With DFT-PBEsol, we obtain for MnTe in Cmc21 a volume of the unit cell (8 atoms) of 232.0 Å³ and a volume per atom of 29.00 Å³.
With DFT-PBEsol, we obtain for Ca3 F3 P1 in Pm-3m a volume of the unit cell (Z = 1) of 142.9 Å³ and a volume per atom of 20.42 Å³.
Calculations on B2 ScPt with optB88-vdW yield a volume of the unit cell of 35.72 Å³ and a number of formula units Z of 1.
Calculations on the zirconium platinum sulfide Zr2PtS6 in P-31m with rev-vdW-DF2 yield a volume of the unit cell of 194.9 Å³ and a number of atoms in the cell of 9.
With SevenNet-0 (machine-learned potential), we obtain for O1 Se3 Sr4 in P4/mmm a volume of the unit cell (Z = 1) of 226.1 Å³.
Calculations on the lead tin oxide PbSn2O6 in Pbcn with DFT (r2SCAN) yield a volume of the unit cell of 448.6 Å³ and a number of atoms in the cell of 36.
With DFT (r2SCAN), we obtain for the bismuth zinc fluoride BiZnF5 in C2/c a volume of the unit cell (Z = 4) of 432.6 Å³.
With PBE+U, we obtain for the strontium chromium manganese oxide SrCr2Mn2O8 in C2/m a volume of the unit cell of 284.2 Å³, a number of atoms in the cell of 26 and a volume per atom of 10.93 Å³.
Calculations on AgCuAl2Te4 in I-42m with DFT (r2SCAN) yield a volume of the unit cell (16 atoms) of 462.9 Å³.
Calculations on MnFe6Ni intermetallic in Pmm2 with DFT (r2SCAN) yield a volume of the unit cell (Z = 1) of 95.20 Å³.
With DFT (LDA), we obtain for Nb2FeB2 in P4/mbm a volume of the unit cell of 108.4 Å³, a number of formula units Z of 2 and a volume per atom of 10.84 Å³.
Calculations on AlGaO2 in Imm2 with DFT (LDA) yield a volume of the unit cell of 102.2 Å³ and a number of formula units Z of 2.
With revTPSS, we obtain for W4Tc intermetallic in I4/m a volume of the unit cell (10 atoms) of 153.7 Å³ and a volume per atom of 15.37 Å³.
Calculations on the magnesium lead zinc telluride Mg2PbZnTe4 in Cm with PET-OMAD-S (machine-learned potential) yield a volume of the unit cell of 517.1 Å³ and a number of atoms in the cell of 16.
Calculations on W4Cr3ReSn4 intermetallic in Amm2 with DFT (r2SCAN) yield a volume of the unit cell of 416.7 Å³ and a number of atoms in the cell of 24.
Calculations on ordered TaGe0.5Si1.5 in Amm2 with MS-PBEl yield a volume of the unit cell (12 atoms) of 178.5 Å³.
With DFT (r2SCAN), we obtain for CaB5O7F3 in Cmc21 a volume of the unit cell of 659.2 Å³, a number of formula units Z of 4 and a volume per atom of 10.30 Å³.
Calculations on Mo5P3 in Pmm2 with r²SCAN+rVV10 yield a volume of the unit cell (80 atoms) of 1170 Å³.
With PET-MAD-S 1.6 (machine-learned potential), we obtain for Ruddlesden-Popper K3Zn2F7 a volume of the unit cell of 345.4 Å³ and a number of atoms in the cell of 24.
Calculations on RbGeI3 in Pm-3m with DFT (r2SCAN) yield a volume of the unit cell of 204.4 Å³, a number of atoms in the cell of 5 and a volume per atom of 40.89 Å³.
Calculations on Pt2 S6 Si1 Ti1 in Cmc21 with r²SCAN+rVV10 yield a volume of the unit cell of 748.8 Å³ and a number of atoms in the cell of 40.
Calculations on the lanthanum iridium boride LaIr3B2 in P6/mmm with DFT (r2SCAN) yield a volume of the unit cell (Z = 1) of 83.28 Å³.
With PET-MAD-S 1.6 (machine-learned potential), we obtain for Bi1 Ge1 Sc2 Te2 Y2 in P2/m a volume of the unit cell (Z = 1) of 218.6 Å³ and a volume per atom of 27.33 Å³.
Calculations on the nickel manganese telluride Ni2MnTe2 in P-3m1 with DFT (r2SCAN) yield a volume of the unit cell of 96.85 Å³, a number of atoms in the cell of 5 and a volume per atom of 19.37 Å³.